DFT results

According to r2SCAN+rVV10, Pb(O₂)Br₂ (space group C2/m) has a theoretical E_g of 2.9 eV.
At the DFT-LDA level, NaYW2O8 (space group I-4) (on the lattice of NaBiW2O8) shows a theoretical E_g of 3.8 eV.
According to PBEsol+DMFT, Na2AlNiO4 (space group P2/m) (at 4 GPa) (remark: not the ground state) has a theoretical E_g of 0.0 eV.
According to r2SCAN+rVV10, Sr₃Pd₃Bi₄ (space group I4̄3d) has a theoretical E_g of 0.0 eV.
According to GGA-PBEsol, SrAuSn₂ (space group Cmcm) (under uniaxial strain of -1% in the [100] direction) has a theoretical E_g of 0.0 eV.
According to r2SCAN+U, RaCuCmO2(BO3) (space group P4bm) has a theoretical E_g of 1.0 eV.
At the HSE level, V₂WB₆ (space group R3̄m) shows a theoretical E_g of 0.0 eV.
According to GGA-PBEsol, Hf₂Zr₃TiIn₂ (space group Fmmm) has a theoretical E_g of 0.0 eV.
At the HSE level, Cs₂(UO₂)₂(SO₄)₃ (space group P4̄2₁m) shows a theoretical E_g of 4.2 eV.
According to r²SCAN, Ba4AgSn3O12 (space group Im-3m) has a theoretical E_g of 0.0 eV.
According to HSE, La₂NiNpS₅ (space group Cmc2₁) has a theoretical E_g of 0.0 eV.
According to r²SCAN, WMo₄ (space group C2/m) has a theoretical E_g of 0.0 eV.
According to optB88-vdW, TiRuGa (space group Imma) has a theoretical E_g of 0.0 eV.
At the HSE12 level, Y₄PdPtAl₂ (space group Pmm2) (superlattice, 1/1 stacking) shows a theoretical E_g of 0.0 eV.
According to HSE06+D3, CH₃Cl₃Sn (space group Pnma) (at 2 gigapascals) has a theoretical E_g of 5.2 eV.
At the HSE level, SnP15 (space group P-1) shows a theoretical E_g of 0.0 eV.